Computed values

Compound  Space group  Method  Remark  Result
NiPt₂Zn  Cmmm  r2SCAN  the magnetic order is undecided  maximum local magnetic moment 0.88 μB; saturation magnetic polarisation Js 0.24 T; absolute DOS spin polarization at EF 42 %; ferromagnetic stabilization energy relative to the lowest competing magnetic order 0.0 meV per magnetic atom
NiCrO4  Cmcm  r2SCAN  -  maximum local magnetic moment 1.57 μB; saturation magnetic polarisation Js 0.00 T; ferromagnetic stabilization energy relative to the lowest competing magnetic order -15 meV per magnetic atom
Y₂ZnRuO₆  P2₁/c  HSE06  -  maximum local magnetic moment 1.16 μB; saturation magnetic polarisation Js 0.00 T; ferromagnetic stabilization energy relative to the lowest competing magnetic order -3 meV per magnetic atom
Fe₃MoO₆  R3̄  r²SCAN+U  -  maximum local magnetic moment 4.00 μB; saturation magnetic polarisation Js 1.24 T; ferromagnetic stabilization energy relative to the lowest competing magnetic order -146.5 meV per magnetic atom
Th₂Fe₂In  P6̄m2  r2SCAN  -  maximum local magnetic moment 1.51 μB; saturation magnetic polarisation Js 0.00 T; absolute DOS spin polarization at EF 0.00 %; ferromagnetic stabilization energy relative to the lowest competing magnetic order -5.1 meV per magnetic atom
Fe₅Ni₂  I4/mmm  r2SCAN  the magnetic order is undecided  maximum local magnetic moment 2.97 μB; saturation magnetic polarisation Js 2.20 T; absolute DOS spin polarization at EF 67 %; ferromagnetic stabilization energy relative to the lowest competing magnetic order 3 meV per magnetic atom